DFT results

We ran PBEsol+DMFT on L12 Fe3Ge (+1% [001] uniaxial strain) and found that its electronic heat capacity coefficient γ is 104.16 mJ/(mol K²).
We ran r2SCAN on intermetallic MnCo3Zn2 [Cmmm] and found that its energy above hull is 139 meV/atom, its cohesive energy is 3.36 eV/atom, its states at Fermi level is 0.67 per eV per atom, its unenhanced Sommerfeld coefficient is 9.54 mJ/(mol K²) and its density is 8.46 g/cm³.